- Co₅NiTi₆ (Immm): r2SCAN atomic volume 13.4 Å3/atom
- tetragonal Nb₃Si(110)/rhombohedral B₆P(10-11): r²SCAN+rVV10 shortest distance across the interface 2.27 Å, dipole-induced potential shift at the interface -0.948 eV
- Cd₂₁SSe₂₂ (P-1), (011) slab: r2SCAN surface ionization energy 5.59 eV
- CaCrF₄ (I4/mcm), calculated at 600 K: r²SCAN+U intragranular κ_lat along the a axis (grain size 100 nm) 2.1 W/mK, κ_L along b in a single 100 nm grain 2.1 W/mK, phonon thermal conductivity in the c direction inside one 100 nm grain 2.4 W/mK
- Sr2NF (Fd-3m), Sr vacancy: r²SCAN with HSE06 band edges trap level E_t − E_v (+/-) 1.16 eV, trap depth E_c − E_t (+/-) 1.28 eV, trap level E_t − E_v (-/2-) 1.29 eV, trap depth E_c − E_t (-/2-) 1.16 eV
- CrGaRuTi (F-43m): r2SCAN average QTAIM atomic volume of Ti 9.8 Å3, average QTAIM atomic volume of Cr 12.5 Å3, average QTAIM atomic volume of Ru 20.1 Å3, average QTAIM atomic volume of Ga 14.1 Å3
- C₂CoN₂S₂ (C2/m), P = 1 GPa: PBEsol+DMFT largest screened d-shell local moment in the paramagnetic phase 2.766 μ_B, maximum instantaneous local moment of a d shell 2.825 μ_B
- Mg2CuZn3 (R-3m): r2SCAN incompressibility 85 GPa
- Sr2CuZn3Sn4 (P-4m2), 119Sn Mössbauer spectrum: r2SCAN ⟨δ⟩ relative to CaSnO₃ or SnO₂ 2.02 mm/s
- KNpO4 (P21/c): r2SCAN Np–O nearest-neighbor distance 1.82 Å, K–O nearest-neighbor distance 2.66 Å
- GeIn₃La₃Rh₂ (P-62m): r2SCAN density of states at the Fermi level 0.45 per eV per atom
- Hf5Ga3 on H-terminated diamond(111): r²SCAN with HSE06 band edges (remark: this method failed its lab check) Schottky barrier height for electrons 4.79 eV, Schottky barrier height for holes 0.50 eV
- SnV2(PO4)3 (C2): r²SCAN+U EFG V_zz (Sn) -20.9 ×10²¹ V/m², (V_xx − V_yy)/V_zz at the Sn site 0.05
- AuC₂Hf₄In (P-6m2): r2SCAN EFG V_zz (In) -26.8 ×10²¹ V/m², (V_xx − V_yy)/V_zz at the In site 0.00, size of the In NMR quadrupolar coupling C_Q 501 MHz, highest-frequency In NQR line 83.5 MHz, (V_xx − V_yy)/V_zz at the C site 0.00
- AuOZr₂ (Cmcm): r2SCAN atomic volume 16.0 Å3/atom
- Al₈Cu₄Y (I4/mmm): r2SCAN phonon cut-off frequency ν_max 388 cm^-1, average phonon frequency ⟨ω⟩ 220 cm^-1, Debye temperature from the mean phonon frequency 422 K, widest phononic band gap 15 cm^-1, energy of zero-point lattice vibrations 40.9 meV per atom, constant-volume specific heat capacity at 298 K 0.523 kJ/(kg K)
- RuCu4Al3 (P3m1): r2SCAN calculated energy gap 0.00 eV
- C₁₆H₁₃N₃O (Pc): r²SCAN+rVV10 formation energy relative to the convex hull 173 meV per atom, E_coh per atom 5.26 eV/atom, theoretical density 1.45 g/cm³
- CrTi2S6 (C2/m), at 600 K: r²SCAN+rVV10 median speed of heat-carrying phonons along the highest-κ direction 3.3 km s⁻¹, median τ_ph (heat carriers, highest-κ direction) 7.3 ps
- Ba₃Ga₄Rh₄ (I-43m): r2SCAN Ba 5d PDOS at E_F (states/eV/Ba atom) 0.55, Rh 4d PDOS at E_F (states/eV/Rh atom) 0.81, Ga 4s PDOS at E_F (states/eV/Ga atom) 0.11, Ga 4p PDOS at E_F (states/eV/Ga atom) 0.58
- Mn₅Si₃Y (Cmcm): r2SCAN formation energy -0.37 eV/atom
- Tl3Cu2PdF9 (P-3m1): r2SCAN Cu spin moment magnitude (with SOC) 0.67 μ_B, Pd spin moment magnitude (with SOC) 1.23 μ_B
- AlCCrMn₂ (P4/mmm): r2SCAN unscreened Drude plasma energy 2.72 eV, energy of the lowest plasmon mode 16.77 eV, total solar absorptance of an opaque surface 51 %, VLT (10 nm film) 30 %, absorptive part ε_2 of the interband dielectric function averaged from 800 to 2500 nm 24
- ordered In₀.₅Ga₀.₂₅Al₀.₂₅P (R3m): PBEsol calculated energy gap 0.90 eV; vs lab value: In0.5Ga0.25Al0.25P (alloy, F-43m): band gap = 2.25 eV (disordered alloy, at direct-indirect crossover composition)
- Nb2Ru3Sn2 (R3m), electrons: r²SCAN + spin-orbit coupling (remark: The undoped crystal's own electrons and holes change the coefficient by 10 μV/K or more up to 10¹⁸ per cm³ at 300 K, up to 10¹⁹ at 600 K and up to 10²⁰ at 900 K, and the second set's often at heavier doping and lower temperature too. Those values hang on the gap, and on giving electrons and holes the same relaxation time. HSE06 gives these bands a gap of 0.69 eV) peak relaxation-time-normalized power factor at 300 K 7.3 ×10¹⁰ W/(m K² s), peak relaxation-time-normalized power factor at 600 K 18 ×10¹⁰ W/(m K² s), peak relaxation-time-normalized power factor at 900 K 27 ×10¹⁰ W/(m K² s)
- B₂Ba₃O₁₂Ti₃ (P-62m): HSE06 calculated energy gap 3.73 eV
- Hf3O3N2 (Cm), interstitial Hf: r²SCAN with HSE06 band edges emission linewidth at 300 K for hole capture by the +3 charge state 0.56 eV
- PSeY₂ (I4₁/amd): r2SCAN formation energy -2.03 eV/atom
- Sr2Al3Ga5S14 (P1): HSE06 formation energy -1.20 eV/atom
- BaMg₂N₂ (P-3m1), P = 3 GPa: HSE06 calculated lowest direct bandgap 2.264 eV
- LiLa2Te4 (P21/m): r²SCAN+rVV10 Li–Te nearest-neighbor distance 2.60 Å, La–Te nearest-neighbor distance 3.18 Å
- B₆Ho₂Ru (Pbam), neutral vacancy on the B sublattice, B-rich environment, lattice site 4h, frac. coords 0.11 0.97 0.5: r2SCAN formation energy without structural relaxation 3.54 eV, change in total magnetic moment excluding 4f moments 0.0 μ_B